First-principles data

We ran r2SCAN+U+rVV10 on Tl4FeCl6 (Cc) and found that its energy above hull is 61 meV/atom, its density is 5.79 g/cm³ and its formation energy with spin-orbit coupling is -1.066 eV/atom.

When C8H3BrS3 (P21/c) is calculated with r2SCAN+rVV10, the energy above hull is 263 meV/atom, the cohesive energy is 5.11 eV/atom and the density is 2.13 g/cm³.

We ran r²SCAN on Li8NbO6 (P-1) and found that its energy above hull is 57 meV/atom, its cohesive energy is 4.59 eV/atom and its density is 3.13 g/cm³.

When HfTi2Pt4Sb4 (I-42m, tetragonal) is calculated with r²SCAN, the energy above hull is 8 meV/atom, the cohesive energy is 5.32 eV/atom, the density is 10.62 g/cm³ and the formation energy with spin-orbit coupling is -0.884 eV/atom.

When TlCuScBr6 (C2, monoclinic) is calculated with r2SCAN+rVV10, the energy above hull is 59 meV/atom, the cohesive energy is 3.35 eV/atom, the density is 4.75 g/cm³ and the formation energy with spin-orbit coupling is -1.149 eV/atom.

We ran r2SCAN+rVV10 on Cs3RhBr6 (C2/m, monoclinic) and found that its energy above hull is 61 meV/atom, its cohesive energy is 3.14 eV/atom and its density is 4.33 g/cm³.

We ran r2SCAN+U on Li2CuFeO4 (P2/m, monoclinic) and found that its energy above hull is 31 meV/atom and its density is 4.62 g/cm³.

We ran r²SCAN on La2WO4(TeO3)2 (C2/c, monoclinic) and found that its energy above hull is 0.0 meV/atom, its cohesive energy is 5.69 eV/atom, its density is 6.58 g/cm³ and its formation energy with spin-orbit coupling is -2.432 eV/atom.

We ran r2SCAN+rVV10 on C14H22Cu3O16S2 (P-1, triclinic) and found that its energy above hull is 164 meV/atom, its cohesive energy is 4.58 eV/atom and its density is 2.09 g/cm³.

We ran r2SCAN+U on double perovskite Nd2CoMnO6 (remark: 4f levels left out) and found that its energy above hull is 0.0 meV/atom, its density is 7.13 g/cm³ and its net moment without 4f moments is 6 μB per formula unit.

We ran r²SCAN on ZnSeO4 (Pnma, orthorhombic) and found that its energy above hull is 0.0 meV/atom, its cohesive energy is 3.59 eV/atom and its density is 4.63 g/cm³.

When RbKFe2Cl6 (C2/c, monoclinic) is calculated with r2SCAN+U+rVV10, the energy above hull is 88 meV/atom and the density is 2.52 g/cm³.

When Tl3WBr8 (Cmc21) is calculated with r2SCAN+U+rVV10, the energy above hull is 72 meV/atom and the density is 6.27 g/cm³.

When C10H8Cl2I2N2Pt (C2/c, monoclinic) is calculated with r2SCAN+rVV10, the energy above hull is 302 meV/atom, the cohesive energy is 4.74 eV/atom, the density is 3.28 g/cm³ and the formation energy with spin-orbit coupling is -0.055 eV/atom.

When Sr3FeScO6 (R-3c, rhombohedral) is calculated with r2SCAN+U, the energy above hull is 11 meV/atom and the density is 5.07 g/cm³.

When MnGaIBr4 (P-1, triclinic) is calculated with r2SCAN+U+rVV10, the energy above hull is 33 meV/atom, the density is 4.21 g/cm³ and the formation energy with spin-orbit coupling is -0.953 eV/atom.